{"compound": "melt-quenched amorphous Si₀.₃₉La₀.₃₄Mg₀.₂₇Ox", "method": "r²SCAN", "remark": "a learned potential made the glass", "theoretical bandgap with tail states [eV]": 4.407}
{"compound": "YbI₂ (ytterbium diiodide)", "space_group": "Pnnm, orthorhombic", "system": "+1.8% shear strain between [001] and [100]", "method": "HSE06", "remark": "doubtful: two programs disagree under PBEsol; 4f levels left out", "theoretical band gap [eV]": 4.65}
{"compound": "Eu4As2O", "space_group": "I4/mmm", "method": "r²SCAN+rVV10", "net magnetic moment μ [Bohr magnetons per atom]": 4.00}
{"compound": "Ca₂La₃Mg₂", "space_group": "Cmmm, orthorhombic", "method": "r²SCAN", "V_zz at the Ca nucleus [×10²¹ V/m²]": -0.36, "electric field gradient asymmetry η at the calcium nucleus": 0.65, "size of the Ca NMR quadrupolar coupling C_Q [MHz]": 0.354, "highest-frequency Ca NQR line [MHz]": 0.072, "V_zz at the Mg nucleus [×10²¹ V/m²]": 0.04}